r2SCAN+rVV10 gives a Ti2O3 (01-12) [R-3c]/HfZrO4 (001) [P-1] [baddeleyite (001)] junction a minimum interfacial distance of 1.97 Å and an interface dipole (ID) of -0.83 eV.
MEAM (force field) predicts that MnFe7 (I4/mmm) has a C44 of 115.7 GPa, a Poisson's ratio (Voigt–Reuss–Hill average) of 0.283, an isotropic aggregate VP of 5.927 km s⁻¹, a speed of sound (shear waves, polycrystal) of 3.259 km s⁻¹ and a θD from the mean sound velocity of 475.4 K.
DFT-PBEsol gives Pu4BiAs3 (Pm-3m) an atomic volume of 26 Å³/atom.
DFT (r2SCAN) predicts that CoNi2Ge2 (Cmcm) has a total magnetic moment per atom of 0.0 μB/atom.
DFT (r2SCAN) predicts that Na2YCdF8 (Pmmm) has a total magnetic moment per atom of 0.1 μB/atom.
DFT (r2SCAN) predicts that Sc6SnGe2S3 (C2/m) has a ⟨ε2^inter⟩ (800–2500 nm) of 18.
r2SCAN with spin–orbit coupling gives CdIn2SiAs4 (I-42m) (remark: The undoped crystal's own electrons and holes change the coefficient by 10 μV/K or more up to 10¹⁹ per cm³ at 900 K, and the second set's often at heavier doping and lower temperature too. Those values hang on the gap, and on giving electrons and holes the same relaxation time. r2SCAN usually makes a gap too narrow. HSE06 gives these bands a gap of 0.94 eV) a σ/τ at zero doping and T = 600 K of 0.0098 ×10¹⁸ per Ω m s and a σ/τ at zero doping and T = 900 K of 0.13 ×10¹⁸ per Ω m s.
r2SCAN+rVV10 gives Ca4Te3 (R-3m) a bulk resistivity times mean free path along the axis where the product is largest of 411 ×10⁻¹⁶ Ω m².
r2SCAN+U+rVV10 gives Co(O2)F4 (P-1) a zz component of the Co electric-field-gradient tensor in its principal axis system of 14.0 ×10²¹ V/m², a cobalt electric field gradient (EFG) asymmetry parameter of 0.18, an absolute value of eQV_zz/h at the cobalt nucleus of 142 MHz, a highest Co NQR frequency of 30.4 MHz, a zz component of the O electric-field-gradient tensor in its principal axis system of -12.5 ×10²¹ V/m² and an oxygen electric field gradient (EFG) asymmetry parameter of 0.42.
DFT (r2SCAN) predicts that Y6Ir2Ge (Immm) has an ε2 at 3 eV excluding the intraband (Drude) term of 13 and an ε2 at 5 eV excluding the intraband (Drude) term of 7.2.
DFT (r2SCAN) predicts that the (110) facet of MnCoRhSb (F-43m) has a work function φ of 4.4 eV.
DFT (r2SCAN) predicts that BaYPd2 (P4/mmm) has a stiffness coefficient c11 of 95.2 GPa, a stiffness coefficient c12 of 39.9 GPa, a stiffness coefficient c13 of 33.7 GPa, a stiffness coefficient c33 of 106 GPa, a stiffness coefficient c44 of 15.2 GPa and a stiffness coefficient c66 of 21.5 GPa.